- monoclinic ZrO₂, complex of a Nb-on-Zr substitution and a Mg-on-Zr substitution: DFT-HSE06 (remark: the host may rearrange around Mg_Zr–Nb_Zr(+2); the host may rearrange around Mg_Zr(+2)) complex binding energy (energy cost of separating the pair) for Fermi level at the host's own trapped hole's level -0.05 eV
- InF₃ (R-3c): HSEsol heat of formation -2.67 eV atom⁻¹ [expt.: formation enthalpy -1189 kJ/mol]
- AgMgSe2 (P4/mmm): DFT-r2SCAN closest Ag–Se contact distance 2.73 Å, closest Mg–Se contact distance 2.73 Å
- Cd₂Co₃O₈ (P-1): r²SCAN+U valence-band effective DOS at 300 K 2e+20 cm⁻³, separation of the two highest valence bands in the VBM spin channel 0.26 eV, separation of the valence-band edges of the two spin channels 0.08 eV
- ThRu₂Ge₂ (I4/mmm): DFT-r2SCAN ρ 10.56 g cm⁻³, energy relative to competing phases -66 meV per atom, cohesive energy (E_coh) 6.00 eV atom⁻¹, DOS at the Fermi level 0.45 per eV per atom
- tetragonal SrCuO₂, under uniaxial strain of +1.5% in the [100] direction: DFT-r2SCAN lowest ω_opt(Γ) (< 0 if imaginary) 152.2 cm⁻¹
- TmNi₄Au (F-43m), (100) slab, a half layer of Au termination above 2 Ni: DFT-r2SCAN surface energy γ 2.03 J/m^2
- MnNi₄Sn (C2/m): DFT-r2SCAN g(EF) 0.51 per eV per atom
- Pt2CoAl3 (P4/mmm): DFT-r2SCAN lowest ω_opt(Γ) (< 0 if imaginary) 52.35 cm⁻¹
- CaAsO₃ (P1): DFT-r2SCAN number of 4s electrons per arsenic atom in filled states 0.9, mean energy of the filled arsenic 4s states measured from the valence band edge -7.46 eV, number of 4p electrons per arsenic atom in filled states 1.5, mean energy of the filled arsenic 4p states measured from the valence band edge -4.41 eV, number of 2p electrons per oxygen atom in filled states 5.1, mean energy of the filled oxygen 2p states measured from the valence band edge -2.85 eV
- hexagonal LiZnSb: DFT-r2SCAN average Li Bader charge 0.89 e, average Zn Bader charge 0.12 e, average Sb Bader charge -1.01 e
- ZnWN2 (P63/mmc): DFT-r2SCAN average volume per atom 9.8 Å3/atom